Simulation summary

Within r2SCAN, Fe3CoPt6 (P2_1/m) is found to have a net magnetization of 1.18 T and a spin polarization ratio at the Fermi level of -45 %.
CoNi2Cu2 (P-3m1) was studied in r2SCAN, where its net magnetization equals 0.68 T and its spin polarization ratio at the Fermi level equals -60 %.
MnCuAu (I4mm) was studied in r2SCAN, where its net magnetization equals 1.08 T and its spin polarization ratio at the Fermi level equals 6 %.
Within r2SCAN+U, Sr3CaCoO6 (R-3c) is found to have a net magnetization of 0.078 T.
Zr12Co6Sn (Im-3) was studied in r2SCAN, where its net magnetization equals 0.021 T and its spin polarization ratio at the Fermi level equals 4 %.
Ti3VIr2 (P-3m1) was studied in r2SCAN, where its net magnetization equals 0.13 T and its spin polarization ratio at the Fermi level equals -74 %.
Within r2SCAN+U, ScVO3 (R-3) is found to have a net magnetization of 0.43 T.
Within r2SCAN, Th2Ni17-type Yb2Fe17 is found to have a net magnetization of 2.01 T and a spin polarization ratio at the Fermi level of -69 %.
Within r2SCAN+U, Sr3CrTa2O9 (P-3m1) is found to have a net magnetization of 0.12 T and a spin polarization ratio at the Fermi level of -100 %.
Within r2SCAN, V5Sb4 (I4/m) is found to have a net magnetization of 0.36 T and a spin polarization ratio at the Fermi level of 17 %.
ordered inverse spinel Mg2MnO4 was studied in r2SCAN+U, where its net magnetization equals 0.49 T.
CrMn6GaN2 (P4/mmm) was studied in r2SCAN, where its net magnetization equals 0.95 T and its spin polarization ratio at the Fermi level equals -1 %.
Within r2SCAN+rVV10, Mn2TeSe3 (P-3m1) is found to have a net magnetization of 0.54 T and a spin polarization ratio at the Fermi level of 75 %.
TiNi4Pt (F-43m) was studied in r2SCAN, where its net magnetization equals 0.21 T and its spin polarization ratio at the Fermi level equals -42 %.
CsCuInP6O18 (P-1) was studied in r2SCAN, where its net magnetization equals 0.029 T.
Within r2SCAN, Pd12Au3Ge (P4/mmm) is found to have a net magnetization of 0.021 T and a spin polarization ratio at the Fermi level of -8 %.
Within r2SCAN, Am4Zr3TiO14 (R-3m) is found to have a net magnetization of 0.95 T.
Within r2SCAN+rVV10, BaSc2Bi2 (I4/mmm) is found to have a net magnetization of 0.14 T and a spin polarization ratio at the Fermi level of 59 %.
Within r2SCAN+U, Li2TlCoO4 (I-42m) is found to have a net magnetization of 0.50 T.
Within r2SCAN+U+rVV10, Mn5TiO12 (C2/m) is found to have a net magnetization of 0.92 T.
V4WS8 (P63/mmc) was studied in r2SCAN, where its net magnetization equals 0.11 T and its spin polarization ratio at the Fermi level equals -64 %.
Within r2SCAN+rVV10, La4CuSe3 (P2/c) is found to have a net magnetization of 0.018 T and a spin polarization ratio at the Fermi level of -1 %.
IrF4 (Cmce) was studied in r2SCAN+rVV10, where its net magnetization equals 0.19 T.
Mn2CoSi (I4/mmm) was studied in r2SCAN, where its net magnetization equals 0.76 T and its spin polarization ratio at the Fermi level equals 100 %.